Computed values

With PBEsol+DMFT at 600 K with a fixed double counting, we obtain for praseodymium cobalt silicide (PrCoSi) in P4/nmm, No. 129 (remark: 4f levels left out) a magnetic-ion contribution to the states at the poorer edge of the DMFT gap (0 if there is no gap or a wide band sets it) of 0.00 % and an electronic heat capacity coefficient by DMFT of 11.04 mJ/(mol K²).